Computed values

Task: estimate the r2SCAN+U result for Pu₂LuO₄ in No. 227.
Answer: N(E_F) 0.054 per eV per atom

Task: estimate the r2SCAN meta-GGA result for Ba2NiCuZn6 in Fm-3m.
Answer: N(E_F) 0.57 per eV per atom

Q: What does r2SCAN meta-GGA give for RuLa₃Ca₂ in No. 71?
A: The N(E_F) is 1.18 per eV per atom.

Q: What does r2SCAN+rVV10 give for Gd₄SiCl₆ in No. 55?
A: The N(E_F) is 0.24 per eV per atom.